DFT (LDA) predicts that ScHBrI (space group R3m) has a unit cell volume (hexagonal axes, Z = 3) of 241.1 Å³.
mBEEF gives Ta2Nb2GeSi (space group P4mm) a volume of the unit cell of 97.98 Å³ and a number of atoms in the cell of 6.
MACE-MPA-0 (machine-learned potential) predicts that MnCoPd2 (space group Pmmm) has a cell volume V of 57.07 Å³ and a number of formula units Z of 1.
DFT (PBEsol) gives CSi3 (space group C2/m) a unit cell volume of 236.6 Å³ and a number of formula units Z of 4.
PET-OMat-S (machine-learned potential) predicts that GeSi4 (space group R-3m) has a unit-cell volume (hexagonal axes) of 629.6 Å³, a number of formula units Z of 6 and a volume per atom of 20.99 Å³.
SevenNet-0 (machine-learned potential) predicts that CdZnSe2 (space group P3m1) has a unit cell volume of 106.8 Å³ and a number of formula units Z of 1.
DFT (r2SCAN) predicts that ordered RbTa0.5Nb0.5O3 (space group Imm2) has a unit cell volume of 270.8 Å³ and a number of atoms in the cell of 20.
r2SCAN+rVV10 gives Nb3W5 (space group Im-3m) a cell volume of 262.9 Å³ and a number of formula units Z of 2.
r2SCAN+rVV10 predicts that rock-salt SnSb (space group Fm-3m) has a unit-cell volume of 228.5 Å³, a number of formula units Z of 4 and a volume per atom of 28.56 Å³.
LAK predicts that CsCl-type CoHf (remark: not the ground state) has a cell volume (2 atoms) of 33.38 Å³.
revPBE0 gives ordered In0.5Ga0.5P (space group P3m1) a conventional cell volume of 92.89 Å³ and a number of atoms in the cell of 4.
SevenNet-0 (machine-learned potential) predicts that Zr2NC (space group R-3m) has a cell volume (hexagonal axes) of 152.9 Å³ and a number of atoms in the cell of 12.
DFT (r2SCAN) predicts that Rh2ZnAl (space group Pmma) has a volume of the conventional unit cell of 105.8 Å³ and a number of formula units Z of 2.
DFT (PBE) gives K3NaCr2O8 (space group P-3m1) a unit cell volume of 233.8 Å³ and a number of formula units Z of 1.
DFT (r2SCAN) gives MgSn(BO3)2 (space group R-3) a unit cell volume (hexagonal axes, Z = 3) of 287.7 Å³.
DFT (r2SCAN) predicts that Co5Ni4Rh (space group P1) has a volume of the conventional unit cell of 110.4 Å³ and a number of atoms in the cell of 10.
DFT (r2SCAN) predicts that Y3RhZn2 (space group P4/mmm) has a conventional cell volume (6 atoms) of 130.3 Å³.
r2SCAN+rVV10 gives Cs6RaI8 (space group R-3) a unit cell volume (hexagonal axes, Z = 3) of 2448 Å³.
DFT (PBEsol) gives PbGeSi4 (space group Cm) a volume of the conventional unit cell of 276.8 Å³, a number of formula units Z of 2 and a volume per atom of 23.07 Å³.
r2SCAN+D3 gives Pd2ZrGa (space group Fm-3m) a unit cell volume (16 atoms) of 259.2 Å³.
r2SCAN+rVV10 predicts that Bi7Ir(PO4)8 (space group P1) has a volume of the conventional unit cell of 580.8 Å³ and a number of atoms in the cell of 48.
r2SCAN+rVV10 predicts that LaCoThS5 (space group Cc) has a cell volume V of 689.3 Å³ and a number of formula units Z of 4.
PET-OMAD-S (machine-learned potential) predicts that ordered In0.25Ga0.75As0.25P0.75 (space group R3m) has a volume of the unit cell (hexagonal axes) of 529.5 Å³ and a number of atoms in the cell of 24.
revTPSS gives YZr3N4 (space group Cmmm) a cell volume V (16 atoms) of 200.8 Å³.
DFT (r2SCAN) gives Na5BiO5 (space group C2/m) a unit cell volume of 302.1 Å³ and a number of atoms in the cell of 22.
DFT (r2SCAN) gives FePtCu2 (space group I-4m2) a volume of the conventional unit cell of 102.3 Å³, a number of formula units Z of 2 and a volume per atom of 12.79 Å³.
SOGGA11 gives chalcopyrite ZnSiP2 (space group I-42d) a unit-cell volume (Z = 4) of 303.5 Å³.
DFT (r2SCAN) gives Hf4NiBi2 (space group I4/mcm) a cell volume V of 625.2 Å³, a number of formula units Z of 4 and a volume per atom of 22.33 Å³.
MACE-MPA-0 (machine-learned potential) predicts that PbTa2O6 (space group Pmma) has a conventional cell volume (Z = 2) of 261.3 Å³.
DFT (r2SCAN) gives RuSi (space group Fm-3m) a volume of the conventional unit cell of 114.7 Å³ and a number of formula units Z of 4.
hybrid DFT (HSE06) predicts that Rb4HfTe4 (space group I-42m) has a unit cell volume of 1092 Å³ and a number of atoms in the cell of 18.
LDA+U gives YPdAl5 (space group P4/mmm) a conventional cell volume (Z = 1) of 123.2 Å³.